Simulation summary

V2W3Mo2 [C2/m] by r²SCAN -> conventional cell volume (Z = 2) 210.7 Å³
Ta₂HfC₃ [P-3m1] by GGA-PBE -> conventional cell volume 69.82 Å³, number of formula units Z 1, volume per atom 11.64 Å³
alpha-Sn₂P₂O₇ [P2₁/c] by MACE-MPA-0 (machine-learned potential) -> conventional cell volume 362.8 Å³, number of atoms in the cell 22
Gd₄CaON₄ [I4/m] by r²SCAN -> conventional cell volume 304.0 Å³, number of atoms in the cell 20
K3BrCl2 [P-3m1] by r²SCAN -> conventional cell volume (Z = 1) 196.3 Å³
NiTaGe [P-62m] by LDA -> conventional cell volume (9 atoms) 122.6 Å³
PtNa₂Te₂ [Cmc2₁] by r2SCAN+rVV10 -> conventional cell volume (Z = 4) 535.0 Å³
Co₂MnK₂O₄ [Cc] by PBE+U -> conventional cell volume (36 atoms) 553.0 Å³, volume per atom 15.36 Å³
SnZnCo [Pnma] by r²SCAN -> conventional cell volume 200.9 Å³, number of formula units Z 4
AlPdNb₂ [P4/mmm] by r²SCAN -> conventional cell volume (Z = 1) 65.24 Å³, volume per atom 16.31 Å³
Ca₂SF₂ [I4/mmm] by PET-MAD-S 1.6 (machine-learned potential) -> conventional cell volume 166.5 Å³, number of atoms in the cell 10
VNbB₈ [Pmmm] by GGA-PBE -> conventional cell volume 85.40 Å³, number of formula units Z 1
AlZnTa₂ [I4/mmm] by GGA-PBEsol -> conventional cell volume 127.9 Å³, number of atoms in the cell 8
chalcopyrite AgAlS2 [I-42d] by PBE+D3(BJ) -> conventional cell volume 338.0 Å³, number of atoms in the cell 16
Ga₂MgTe₄ [R-3m] by vdW-DF3-opt2 -> conventional cell volume (hexagonal axes, Z = 3) 651.4 Å³, volume per atom 31.02 Å³
Cu₂AgBr₃ [I-4m2] by GGA-PBEsol -> conventional cell volume (12 atoms) 285.8 Å³
Ba₈P₃N [C222] by r2SCAN+rVV10 -> conventional cell volume (24 atoms) 1041 Å³
Cs4AgCu(HF2)F7 [Pmmm] by r2SCAN+U+rVV10 -> conventional cell volume (32 atoms) 627.5 Å³, volume per atom 19.61 Å³
InGa4AlP6 [P3m1] by r2SCAN+SOC -> conventional cell volume (12 atoms) 254.1 Å³, volume per atom 21.17 Å³
TlYTe₂ [R-3m] by GGA-PBEsol -> conventional cell volume (hexagonal axes) 395.3 Å³, number of formula units Z 3
Pb₃BaO₄ [P-3m1] by r2SCAN+rVV10 -> conventional cell volume (Z = 2) 384.8 Å³
MoCoTi [Imma] by PET-OMat-S (machine-learned potential) -> conventional cell volume (Z = 4) 174.7 Å³, volume per atom 14.56 Å³
ilmenite NaBiO3 [R-3] by r2SCAN0 -> conventional cell volume (hexagonal axes) 417.6 Å³, number of atoms in the cell 30
TlAgSe₂ [R-3m] by MACE-MPA-0 (machine-learned potential) -> conventional cell volume (hexagonal axes) 285.8 Å³, number of formula units Z 3, volume per atom 23.81 Å³